crystal & symmetry & method & remark & result \\
\hline
LaCeNiCu$_2$ & No. 63 & PBEsol & the magnetic order is undecided & magnetic moment per formula unit 0.1 μB \\
LiInTe$_2$ (lithium indium telluride) & No. 122 & HSE06+D3 & - & net moment 0.00 μB/formula unit \\
LiBa2Rh & Fm-3m & r2SCANh & - & magnetic moment per formula unit 0.00 μB \\
Cu$_2$O(AsO$_4$) & No. 58 & r2SCAN & - & magnetic moment per formula unit 0.00 μB \\
ZnAlTaO$_5$ & No. 9 & r2SCAN & - & net moment per formula unit 0.00 μB \\
SrLa$_2$Al$_2$O$_7$ & No. 107 & HSE06 & - & magnetic moment 0.00 μB/formula unit \\
La$_4$Ir$_{11}$ & No. 164 & r2SCAN+rVV10 & - & net moment per formula unit 0.00 μB \\
MoCr$_2$MnAl$_2$ & No. 99 & r2SCAN & - & total magnetization per formula unit 1.15 μ_B \\
Be$_2$PI & No. 122 & r2SCAN & - & magnetic moment 0.00 μB per formula unit \\
CuGeAsTe & No. 160 & HSE06+D3 & - & total magnetic moment 0.00 μB per formula unit \\
Ir2GaB2 & I4/mmm & PBE & - & net magnetic moment 0.00 μB per formula unit \\
Rb$_2$Tl$_2$Al$_3$F$_{13}$ & No. 12 & r2SCAN+rVV10 & - & total spin moment 0.00 μB/formula unit \\
Rh$_4$NiCu & No. 156 & SCAN+rVV10 & another spin order may be lower & net magnetic moment 2.32 μB/formula unit \\
Ag3SbO4 & P2/c & r2SCAN & - & magnetic moment per formula unit 0.00 μB \\
WMo2Cr & F-43m & PBEsol & doubtful & magnetic moment 0.20 μB per formula unit \\
Ca$_2$Pt$_6$Ge & No. 12 & r2SCAN & - & net moment per formula unit 0.00 μB \\
Y$_2$Co$_3$RuGe$_4$ & No. 115 & AM05 & another spin order may be lower & total spin moment 0.61 μB per formula unit \\
K$_3$MoAsF$_5$ & No. 2 & r2SCAN+U & - & magnetic moment 0.00 μB/formula unit \\
SrZrV$_2$O$_8$ & No. 12 & r2SCAN & - & net magnetic moment 0.00 μB per formula unit \\
MgMn$_4$BeAs$_4$ & No. 115 & r2SCAN & - & total magnetic moment 0.00 μB per formula unit \\
Mn$_3$Ir$_{13}$ & No. 38 & HSE06 & not the ground state & magnetic moment 11.14 μB/formula unit \\
TiMnCo$_2$ & No. 123 & LDA (VWN) & - & net moment 4.85 μB/formula unit \\
Rb2GeBr4 & P21/m & r2SCAN & - & net magnetic moment 0.00 μB/formula unit \\
AgCoCl$_3$ & No. 36 & r2SCAN+rVV10 & not the ground state & total magnetization 3.0 μB per formula unit \\